First-principles data

- orthorhombic BiTaO<sub>4</sub> (010)/polar orthorhombic ZrO<sub>2</sub> (210) heterostructure: r2SCAN+rVV10 with HSE06 band edges valence offset (film less substrate) 0.30 eV, conduction offset (film less substrate) -0.98 eV